| Compound | Space group | Case | lab value | Theory | Remark | Result |
|---|---|---|---|---|---|---|
| YLuO3/KNbO3 heterojunction (substrate: KNb0.75Sb0.25O3(001)) | - | - | - | a dielectric-dependent hybrid with spin–orbit coupling | this method failed a lab check: barrier for electrons | conduction-band offset (second layer minus the first layer) -3.638 eV |
| MgBi2Te4 | R-3m | - | - | the study of doping limits (r2SCAN+rVV10, against HSE06's band edges) | - | n-type pinning energy below the CBM 0.52 eV; p-type Fermi-level pinning energy above the valence-band maximum 0.36 eV; larger of the n-type and p-type doping limits 0.52 eV |
| C | Fd-3m | S on C's site next to interstitial H | - | hybrid DFT (HSE06) | - | binding energy Eb (S(C)[+] + H(i)[0] -> (S(C)-H(i))[+], positive means attraction) 3.11 eV; binding energy Eb (S(C)[0] + H(i)[0] -> (S(C)-H(i))[0], positive means attraction) 2.84 eV; binding energy Eb (S(C)[0] + H(i)[−] -> (S(C)-H(i))[−], positive means attraction) 1.53 eV |
| ilmenite-type ZnTiO3 | R-3 | - | - | r2SCAN+U+rVV10 | - | atomic volume 10.2 Å^3/atom |
| PdTa2Se7 | C2/m | - | - | r2SCAN+rVV10 | - | atomic volume 22.4 Å^3/atom |
| PtV2Ti | P42/mmc | - | - | DFT (r2SCAN) | - | Ti 3d contribution to N(EF) in states per eV per Ti atom 0.70; V 3d contribution to N(EF) in states per eV per V atom 0.85; Pt 5d contribution to N(EF) in states per eV per Pt atom 0.23 |
| LaBi5O9 | Cm | - | - | DFT (r2SCAN) | - | c-axis electron effective mass 0.78 m_0; electron effective mass along b 0.84 m_0 |
| C6H6N6S | P21/c | - | - | r2SCAN+rVV10 | - | hole effective mass along b 7.8 m_0; effective mass of holes in the c direction 45 m_0 |
| AlRuCaBaO6 | F-43m | - | - | DFT (PBEsol) | not the ground state | bulk modulus 176 GPa |
| Mn3CoMgO8 | R-3m | - | - | r2SCAN+U | - | calculated lowest direct bandgap 1.52 eV |
| Sc5AuAg4 | P4/mmm | - | - | hybrid DFT (HSE06) | - | formation energy per atom -0.40 eV/atom |
| GaZnCr2 | I4/mmm | - | - | DFT (PBEsol) | doubtful | magnetic moment per atom 0.00 μ_B/atom |
| V5Se4 | C2/m | at 300 K | - | DFT (r2SCAN) | metallic, and in good metals electrons carry most of the heat; the lattice part leaves out scattering by electrons, so may be too high | a-axis lattice thermal conductivity 5.0 W m-1 K-1; κph ∥ b 11 W m-1 K-1; c-axis phonon thermal conductivity kph 5.7 W m-1 K-1 |
| AlVGe | Fdd2 | - | - | DFT (r2SCAN) | - | Ge 4p electron count per atom (filled states) 2.9; Ge 4p-band center vs. EF (occupied states) -3.72 eV |
| Os2HfSc(3 1 0) | Fm-3m | - | - | DFT (r2SCAN) | - | vacuum work function 3.73 eV |
| Sn2Al3FeY3 | P-62m | - | - | DFT (r2SCAN) | - | worst-axis resistivity scaling figure of merit ρ0 × λ 508 ×10⁻¹⁶ Ω m² |
| RhCu3Al6 | P3m1 | (11-20) surface, 4.1 Å film | - | hybrid DFT (HSE06) | - | density of states within about 0.2 eV of the Fermi energy 0.367 states/eV per atom |
| Sn2Cu4Y3Si2 | Immm | - | - | DFT (r2SCAN) | - | mean Bader charge on yttrium atoms 1.66 e; mean Bader charge on copper atoms -0.45 e; mean Bader charge on tin atoms -0.57 e; mean Bader charge on silicon atoms -1.02 e |
| Ba3SrSb2O9 | P-1 | - | - | DFT (r2SCAN) | - | calculated lowest direct bandgap 4.23 eV; calculated band gap including spin-orbit coupling 4.14 eV |
| L12 Pd3Y | - | neutral vacancy on the palladium sublattice, Pd-rich | - | DFT (PBEsol) | - | defect formation energy 1.66 eV |
| Nb2O5 (niobium pentoxide) | I4/m | - | Nb2O5 (orthorhombic, Pbam): band gap = 3.5 eV | DFT (r2SCAN) | - | calculated band gap 3.49 eV |
| Cu2BaO4 | I41/a | conduction-band electrons | - | r2SCAN with spin–orbit coupling | The undoped crystal's own electrons and holes change the coefficient by 10 μV/K or more up to 10¹⁸ per cm³ at 600 K and up to 10²⁰ at 900 K, and the second set's often at heavier doping and lower temperature too. Those values, of which some even have their sign reversed, hang on the gap, and on giving electrons and holes the same relaxation time. r2SCAN usually makes a gap too narrow. HSE06 gives these bands a gap of 2.22 eV; The electrons are so heavy that they may hop rather than move in bands, which the calculation assumes | maximum PF/τ at 300 K 11 ×10¹⁰ W/(m K² s); maximum PF/τ at 600 K 14 ×10¹⁰ W/(m K² s); maximum PF/τ at 900 K 18 ×10¹⁰ W/(m K² s) |
| ZnGaPO | Pca21 | - | - | DD-PBE0 | - | calculated band gap 1.90 eV |
| FeCaF5 | C2/c | - | FeCaF5 (P21/c): density = 3.22 g/cm³ | r2SCAN+U | - | modulus of rigidity 33.4 GPa; elastic modulus (E) 87.9 GPa; Poisson coefficient 0.31; density 3.13 g/cm^3; modulus of hydrostatic compression 78.6 GPa; universal anisotropy index A^U 4.5 |